Compound	Space group	Case	Theory	Result
Nb2VSi2	P4/mbm	-	r²SCAN	site moments (Nb) -0.10 μB; site moments (V) 1.07 μB
TaB	Cmcm	-	r²SCAN	resistivity times mean free path along worst axis 19.3 ×10⁻¹⁶ Ω m²
Sr2PtO4	Pbam	-	r²SCAN	gap slope with pressure 11.1 meV/GPa; calculated gap slope with log volume -1.23 eV; calculated least direct gap slope with log volume -1.73 eV; hydrostatic bulk modulus 111 GPa
Cu2ZnSnTe2Se2	Fmm2	at 300 K	r²SCAN+rVV10	frequency below which heat is carried in 100 nm grains (50%) 45 cm-1; frequency below which heat is carried in 100 nm grains (90%) 89 cm-1